DFT results

Task: estimate the PBEsol+D3(BJ) result for In5P4Sb (space group Cm, monoclinic).
Answer: volume 26.6 Å³ per atom

Task: estimate the r2SCAN+rVV10 result for trigonal TiS2(0001) with a hexagonal YSi2(11-20) overlayer (remark: this method failed a lab check: work of separation).
Answer: work of separation 0.96 J/m²

Task: estimate the r2SCAN+rVV10 result for Sn3I4Br2 (space group P-3m1, trigonal).
Answer: hole mass (in the ab plane) 2.4 m_e and hole mass (along c) 14 m_e

Q: What does DFT (r2SCAN) give for Ru5CuGa6 (space group Immm)?
A: The elastic constant (C44) is 107 GPa, the elastic constant (C55) is 86.0 GPa and the elastic constant (C66) is 96.7 GPa.

Q: What does r2SCAN+rVV10 give for CdMgS2 (space group P-4m2, tetragonal)?
A: The calculated band gap is 2.61 eV.

Task: estimate the DFT (r2SCAN) result for LaYAs2O8 (space group I-4, tetragonal).
Answer: mean electron mass 0.63 electron masses

Q: What does DFT (r2SCAN) give for ZnTl2F4 (space group I4/mmm, tetragonal)?
A: The hole mass (harmonic mean over directions) is 1.649 m_e.

Task: estimate the DFT (r2SCAN) result for Al9Mg2Ca3 (space group Immm, orthorhombic).
Answer: interband ε2 (0.5 eV) 59, interband ε2 (0.75 eV) 41, interband ε2 (1 eV) 27, interband ε2 (1.25 eV) 29, interband ε2 (1.5 eV) 31 and interband ε2 (2 eV) 32